La6FeIn2 (I4/mmm) | r²SCAN | states at the Fermi level 0.74 per eV per atom
Sc5Pt4Al (P4/mmm) | r²SCAN | states at the Fermi level 0.55 per eV per atom
NpPuS₃ (#62) | r²SCAN | states at the Fermi level 0.060 per eV per atom
NiAgAu (#129) | r²SCAN | states at the Fermi level 0.62 per eV per atom